4H-SiC, silicon–oxygen defect pair (Si_C–O_i) by DFT-HSE06 (remark: shallow levels aren't counted) -> most negative thermodynamically stable charge state -2 e
rutile SnO2 (P4_2/mnm), nitrogen–tantalum defect pair (N_O–Ta_Sn) by DFT-HSE06 (remark: shallow levels aren't counted) -> most negative thermodynamically stable charge state 0 e
quartz-type GeO2, nitrogen–silicon defect pair (N_O–Si_Ge) by DFT-HSE06 (remark: shallow levels aren't counted) -> most negative thermodynamically stable charge state -1 e